Calculated properties

r2SCAN meta-GGA run on BaMg₂V₂O₈ (I4₁/acd), temperature: 300 K finished: median MFP of heat-carrying phonons = 19 nm, median heat-carrier speed = 2.5 km s⁻¹, κ-weighted median phonon relaxation time = 8.2 ps
r²SCAN+rVV10 with HSE06 band edges run on 2H-tungsten disulfide, point defect Niᵢ, growth conditions most conducive to defect formation (remark: further charges may be stable) finished: ΔHf (EF = E_VBM + Eg/2) = 0.61 eV
r²SCAN with spin–orbit coupling run on Cu₂CdSnTe₂S₂ (Fmm2) (remark: The undoped crystal's own electrons and holes change the coefficient by 10 μV/K or more up to 10¹⁹ per cm³ at 300 K, up to 10²⁰ at 600 K and up to 10²⁰ at 900 K, and the second set's often at heavier doping and lower temperature too. Those values, of which some even have their sign reversed, hang on the gap, and on giving electrons and holes the same relaxation time. r2SCAN usually makes a gap too narrow. HSE06 gives these bands a gap of 0.53 eV) finished: σaa/τ at zero doping and T = 300 K = 0.44 ×10¹⁸ per Ω m s, σaa/τ at zero doping and T = 600 K = 2.2 ×10¹⁸ per Ω m s, σaa/τ at zero doping and T = 900 K = 5.4 ×10¹⁸ per Ω m s, intrinsic b-axis conductivity per unit relaxation time (σb/τ) at T = 300 K = 0.27 ×10¹⁸ per Ω m s, intrinsic b-axis conductivity per unit relaxation time (σb/τ) at T = 600 K = 1.4 ×10¹⁸ per Ω m s, intrinsic b-axis conductivity per unit relaxation time (σb/τ) at T = 900 K = 3.4 ×10¹⁸ per Ω m s
r²SCAN with spin–orbit coupling run on Ca₂Sb (I4/mmm), conduction electrons (remark: The undoped crystal's own electrons and holes change the coefficient by 10 μV/K or more up to 10¹⁹ per cm³ at 300 K, up to 10²⁰ at 600 K and up to 10²⁰ at 900 K, and the second set's often at heavier doping and lower temperature too. Those values hang on the gap, and on giving electrons and holes the same relaxation time. r2SCAN usually makes a gap too narrow. HSE06 gives these bands a gap of 0.43 eV) finished: Seebeck coefficient at 900 K and a carrier concentration of 1e+18 cm⁻³ = -84 μV/K, Seebeck coefficient at 900 K and a carrier concentration of 1e+19 cm⁻³ = -86 μV/K, Seebeck coefficient at 900 K and a carrier concentration of 1e+20 cm⁻³ = -100 μV/K, Seebeck coefficient at 900 K and a carrier concentration of 1e+21 cm⁻³ = -84 μV/K
r²SCAN with spin–orbit coupling run on P₄ON₆ (Pnnm), conduction electrons finished: Seebeck coefficient at 300 K and a carrier concentration of 1e+18 cm⁻³ = -565 μV/K, Seebeck coefficient at 300 K and a carrier concentration of 1e+19 cm⁻³ = -367 μV/K, Seebeck coefficient at 300 K and a carrier concentration of 1e+20 cm⁻³ = -175 μV/K, Seebeck coefficient at 300 K and a carrier concentration of 1e+21 cm⁻³ = -45 μV/K
GW (G0W0 from PBEsol) run on TiC (Cmmm) finished: calculated energy band gap = 0.00 eV
HSE06 hybrid DFT run on indium tellurate (P321), point defect Oᵢ finished: E(+2/+1) - E_VBM = 0.80 eV, E_CBM - E(+2/+1) = 2.28 eV, E(+1/0) - E_VBM = 1.66 eV, E_CBM - E(+1/0) = 1.43 eV
r2SCAN meta-GGA run on Ag₃TaS₄ (P4̄3m) finished: NLO coefficient d_powder = 2.40 pm/V, maximum SHG coefficient d for parallel pump and harmonic polarizations = 3.29 pm/V, optical index n = 2.135, Miller's ratio = 0.053 pm/V
r²SCAN+U run on CaMg₁₄NiO₁₆ (Pmmm), temperature: 300 K finished: third-order force as a percentage of the second-order force for classical thermal displacements = 12, percent of heat-carrying phonon scattering due to four-phonon processes = 4
r²SCAN+U run on AgMnV₂O₇ (C2) finished: K/G = 2.82, longitudinal sound velocity = 5.35 km s⁻¹, transverse wave speed cT = 2.63 km s⁻¹, average acoustic velocity = 2.95 km s⁻¹, ΘD = 373 K, theoretical minimum κL = 1.1 W m⁻¹ K⁻¹
Stillinger-Weber (force field) run on Cd4HgZnTe6 (P3m1), +3% uniaxial strain along [0001], other dimensions held finished: elastic strain energy = 6.488 meV per atom, uniaxial stress (tension positive) = 2.089 GPa
r²SCAN+rVV10 run on TlHgScBr₆ (P312) finished: average partial charge on thallium by Bader partitioning = 0.73 e, average partial charge on mercury by Bader partitioning = 0.79 e, average partial charge on scandium by Bader partitioning = 1.93 e, average partial charge on bromine by Bader partitioning = -0.58 e